Calculations on SnAsSe₃ (P6₃mc, no. 186) with r2SCAN+rVV10 yield a density of states at the Fermi level with spin-orbit coupling of 0.51 per eV per atom.